Computed values

Zr2TiIr2 (Immm, no. 71) was studied in r2SCAN meta-GGA, where its unit cell volume equals 185.7 Å³, its number of formula units Z equals 2 and its volume per atom equals 18.57 Å³. Within r2SCAN meta-GGA, MnPt12In3 (Im-3m, no. 229) is found to have a unit cell volume (32 atoms) of 508.5 Å³ and a volume per atom of 15.89 Å³.